Computed values

r2SCAN+rVV10 run on orthorhombic Cu2GeTe3(010)/InSe(0001) [P-6m2] interface, fit 2 (remark: this method failed a lab check: work of separation) finished: work of separation = 0.218 J/m²
r2SCAN+rVV10 run on Pnma PtSi(100) on C2/m CuNbO3(110) (remark: this method failed a lab check: work of separation) finished: work of separation = 1.61 J/m²
r2SCAN+rVV10 run on Cmcm HfGe2(010) on R3m MoS2(0001) (remark: this method failed a lab check: work of separation) finished: work of separation = 1.16 J/m²
r2SCAN+rVV10 run on CuZn(110) in contact with ZrC(001) (rock salt structure) finished: work of separation = 2.27 J/m², work of adhesion (at most twice the metal's surface energy) = 2.27 J/m², contact angle = 66 degrees, spacing = 2.32 Å
r2SCAN+rVV10 run on rhombohedral CaSnF6(01-12)/rhombohedral MgTiO3(0001) interface finished: work of separation = 0.637 J/m², shortest distance across = 1.90 Å, interface dipole = -0.172 eV
r2SCAN+rVV10 run on RuAl(110) in contact with ZrN(110) (rock salt structure) finished: work of separation = 3.40 J/m², work of adhesion (at most twice the metal's surface energy) = 3.40 J/m², contact angle = 75.0 degrees, spacing = 2.01 Å
r2SCAN+rVV10 run on Fd-3m LaRh2(111) on Fm-3m HfO2(111) (remark: this method failed a lab check: work of separation) finished: work of separation = 1.51 J/m²
r2SCAN+rVV10 run on fcc Th(111)/orthorhombic HfTe5(010) interface finished: work of separation = 1.23 J/m², shortest distance across = 2.99 Å, contact potential = -0.889 eV
r2SCAN+rVV10 run on orthorhombic NbB(010)/CrB-type TaB(010) interface, fit 2 finished: work of separation = 8.25 J/m², shortest distance across = 2.56 Å, contact potential = -0.268 eV
r2SCAN+rVV10 run on tetragonal Ba4As2O(001)/cubic CaS(100) interface finished: work of separation = 0.423 J/m², shortest distance across = 3.16 Å, interface dipole = -0.551 eV
r2SCAN+rVV10 run on hexagonal Ti(0001)/hexagonal Sc2O2S(0001) interface (remark: this method failed a lab check: work of separation) finished: work of separation = 2.06 J/m²
r2SCAN+rVV10 run on I4/mcm Cr5B3(001) on Pnma Ru4Si3(001) finished: work of separation = 5.23 J/m², shortest distance across = 2.30 Å, contact potential = -0.09 eV
r2SCAN+rVV10 run on hexagonal NbSe2(0001)/hexagonal LiO(0001) interface (remark: this method failed a lab check: work of separation) finished: work of separation = 0.63 J/m²
r2SCAN+rVV10 run on trigonal Co2AlSi2(01-11)/monoclinic Ga2O3(100) interface (remark: this method failed a lab check: work of separation) finished: work of separation = 1.12 J/m²
r2SCAN+rVV10 run on tetragonal Na2HgO2(001)/tetragonal SnO2(100) interface finished: work of separation = 0.412 J/m², shortest distance across = 2.44 Å, interface dipole = -2.27 eV
r2SCAN+rVV10 run on Pnma LaYO3(001) on F-43m CdSe(110) finished: work of separation = 1.13 J/m², shortest distance across = 2.15 Å, interface dipole = -1.29 eV